Computed values

crystal; symmetry; case; functional; remark; result
Pa-3 MgSe2(110) on P63/mmc MoTe2(0001); -; -; r2SCAN+rVV10; -; "interfacial work of separation 0.311 J/m^2; shortest nearest-neighbour distance across the interface 2.89 Å; interface dipole potential 0.344 eV"
tellurite (TeO₂); -; Nd-for-Te substitution (Nd_{Te}), in the growth that favours it most; r2SCAN+rVV10 with HSE06 band edges; further charges may be stable; "formation energy at the VBM for charge state +1 1.08 eV; formation energy at the VBM for charge state -1 3.05 eV"
Ga₀.₃₇₅In₀.₆₂₅As/In₀.₄₃₇₅Al₀.₅₆₂₅As₀.₆₈₇₅Sb₀.₃₁₂₅, (001) orientation, at the in-plane lattice constant of InAs₀.₅₆₂₅P₀.₄₃₇₅; -; -; HSE06+SOC; -; "conduction band offset ΔEc (positive if lower in Ga0.375In0.625As) 0.785 eV; valence band offset ΔEv (positive if lower in In₀.₄₃₇₅Al₀.₅₆₂₅As₀.₆₈₇₅Sb₀.₃₁₂₅) -0.00903 eV; calculated band gap Eg of Ga0.375In0.625As 0.390 eV; calculated band gap Eg of In₀.₄₃₇₅Al₀.₅₆₂₅As₀.₆₈₇₅Sb₀.₃₁₂₅ 1.17 eV"
NaCl(100) (Fm3̄m)/CdSe(100) (F4̄3m) interface; -; -; r2SCAN+rVV10 with HSE06 band edges; -; "valence band offset ΔEv (positive if lower in CdSe) -2.26 eV; conduction band offset ΔEc (positive if lower in CdSe) 3.04 eV"
monoclinic double perovskite Sr₂HoSbO₆; -; at 300 K; r²SCAN; -; "100 × F_cubic/F_harmonic at classical thermal displacements 14; % of heat-carrying phonon scattering from 4ph processes 10; percentage of lattice thermal conductivity from wave-like tunnelling 11"
Sc2In2YN5; C2/m; -; GGA-PBEsol; -; "frequency of the lowest Γ-point optical mode (negative values denote imaginary frequencies) 113.6 cm^-1; relative permittivity εr (electronic contribution, averaged over directions) 9.251; κl,avg (300 K) 7.526 W/m-K; κl,avg (300 K, no isotope scattering) 7.529 W/m-K; zero-frequency electronic refractive index (directional average) 3.042"
Ag2NiRhF8; P2/m; -; r2SCAN+U; may be too low, without LO-TO splitting; ω_max 519 cm^-1
Sr₃RhTi₂O₉; P4/mmm; -; r²SCAN; -; "Drude plasma energy ħΩ_p 2.07 eV; Fermi velocity vF (rms) 3.82 ×10⁵ m/s; electrical resistivity times electron MFP 45.7 ×10⁻¹⁶ Ω m²; smallest intraband plasma frequency 0.04 eV; largest principal plasma frequency 2.54 eV; figure of merit ρλ along the optimal transport axis 30.5 ×10⁻¹⁶ Ω m²"
ordered TiGe₁.₅Si₀.₅; Pmma; -; r²SCAN; -; atomic volume 15.6 Å³ per atom
La₃ZnAl₂; P3̄m1; -; r²SCAN; -; "optical reflectivity R at 450 nm 67 %; optical reflectivity R at 550 nm 60 %; optical reflectivity R at 633 nm 57 %; optical reflectivity R at 650 nm 57 %"
La₂RhSn₃; Cm; recoil-free γ-ray resonance absorption by tin-119; r²SCAN; -; average isomer shift relative to CaSnO₃ or SnO₂ 2.04 mm/s
Mn₂PbAs; P3̄m1; -; r²SCAN; -; "largest site-resolved magnetic moment 4.10 μB; magnetization 0.00 T; Fermi-level spin polarization magnitude 0.00 %; E(lowest non-FM order) − E(FM) -276.3 meV per magnetic atom"